With r2SCAN meta-GGA, we obtain for Ga$_3$AlSb$_4$ (P$\bar{4}$3m, no. 215) a Fröhlich effective mass for holes of 0.31 m0 and a Frohlich mass (electron) of 0.15 m0.

With r2SCAN meta-GGA, we obtain for Cu$_2$CdGeTeS$_3$ (Cm, no. 8) a Fröhlich effective mass for holes of 0.71 m0 and a Frohlich mass (electron) of 0.11 m0.